HSE06 + spin-orbit coupling predicts that CuSi<sub>2</sub>P<sub>3</sub> (space group Imm2) has an undoped electrical conductivity over relaxation time along the a axis at 300 K of 0.037 ×10¹⁸ per Ω m s, an undoped electrical conductivity over relaxation time along the a axis at 600 K of 1.3 ×10¹⁸ per Ω m s, an undoped electrical conductivity over relaxation time along the a axis at 900 K of 5.6 ×10¹⁸ per Ω m s, an undoped electrical conductivity over relaxation time along the b axis at 300 K of 0.0045 ×10¹⁸ per Ω m s, an undoped electrical conductivity over relaxation time along the b axis at 600 K of 0.15 ×10¹⁸ per Ω m s and an undoped electrical conductivity over relaxation time along the b axis at 900 K of 0.61 ×10¹⁸ per Ω m s.
HSE06 + spin-orbit coupling predicts that ZnBeSi<sub>2</sub>P<sub>4</sub> (space group I-4) has an undoped electrical conductivity over relaxation time along the a axis at 900 K of 7e-05 ×10¹⁸ per Ω m s and an undoped electrical conductivity over relaxation time along the c axis at 900 K of 7e-05 ×10¹⁸ per Ω m s.
HSE06 + spin-orbit coupling predicts that YAuPb (space group F-43m) has an electrical conductivity per relaxation time σ/τ of the undoped material at 300 K of 9.2 ×10¹⁸ per Ω m s, an electrical conductivity per relaxation time σ/τ of the undoped material at 600 K of 13 ×10¹⁸ per Ω m s and an electrical conductivity per relaxation time σ/τ of the undoped material at 900 K of 18 ×10¹⁸ per Ω m s.
HSE06 + spin-orbit coupling predicts that Si2Te3S (space group Cm) has an electrical conductivity per relaxation time σ/τ of the undoped material at 900 K of 0.0016 ×10¹⁸ per Ω m s.
r2SCAN + spin-orbit coupling gives MgGeSb2 (space group I-42d) (remark: The undoped crystal's own electrons and holes change the coefficient by 10 μV/K or more up to 10¹⁸ per cm³ at 600 K and up to 10¹⁹ at 900 K, and the second set's often at heavier doping and lower temperature too. Those values hang on the gap, and on giving electrons and holes the same relaxation time. r2SCAN usually makes a gap too narrow. HSE06 gives these bands a gap of 0.87 eV) an electrical conductivity per relaxation time σ/τ of the undoped material at 300 K of 9.3e-06 ×10¹⁸ per Ω m s, an electrical conductivity per relaxation time σ/τ of the undoped material at 600 K of 0.013 ×10¹⁸ per Ω m s and an electrical conductivity per relaxation time σ/τ of the undoped material at 900 K of 0.19 ×10¹⁸ per Ω m s.
r2SCAN + spin-orbit coupling predicts that Al<sub>3</sub>Ru<sub>4</sub>B<sub>2</sub> (space group P4/mmm) (remark: The undoped crystal's own electrons and holes change the coefficient by 10 μV/K or more up to 10²¹ per cm³ at 300 K, up to 10²¹ at 600 K and up to 10²¹ at 900 K, and the second set's often at heavier doping and lower temperature too. Those values hang on the overlap, and on giving electrons and holes the same relaxation time. r2SCAN can close a real gap. HSE06 gives these bands no gap) has an electrical conductivity per relaxation time σ/τ of the undoped material at 300 K of 210 ×10¹⁸ per Ω m s, an electrical conductivity per relaxation time σ/τ of the undoped material at 600 K of 210 ×10¹⁸ per Ω m s and an electrical conductivity per relaxation time σ/τ of the undoped material at 900 K of 210 ×10¹⁸ per Ω m s.
HSE06 + spin-orbit coupling predicts that orthorhombic SiP<sub>2</sub> (space group Pbam) has an electrical conductivity per relaxation time σ/τ of the undoped material at 900 K of 0.00013 ×10¹⁸ per Ω m s.
r2SCAN + spin-orbit coupling predicts that PbCuPr (space group P6<sub>3</sub>/mmc) (remark: The undoped crystal's own electrons and holes change the coefficient by 10 μV/K or more up to 10²¹ per cm³ at 300 K, up to 10²¹ at 600 K and up to 10²¹ at 900 K, and the second set's often at heavier doping and lower temperature too. Those values, of which some even have their sign reversed, hang on the overlap, and on giving electrons and holes the same relaxation time. r2SCAN can close a real gap. In the DFT code and without spin-orbit coupling, HSE06 gives these bands no gap) has an undoped electrical conductivity over relaxation time along the a axis at 300 K of 150 ×10¹⁸ per Ω m s, an undoped electrical conductivity over relaxation time along the a axis at 600 K of 150 ×10¹⁸ per Ω m s, an undoped electrical conductivity over relaxation time along the a axis at 900 K of 150 ×10¹⁸ per Ω m s, an undoped electrical conductivity over relaxation time along the c axis at 300 K of 58 ×10¹⁸ per Ω m s, an undoped electrical conductivity over relaxation time along the c axis at 600 K of 60 ×10¹⁸ per Ω m s and an undoped electrical conductivity over relaxation time along the c axis at 900 K of 66 ×10¹⁸ per Ω m s.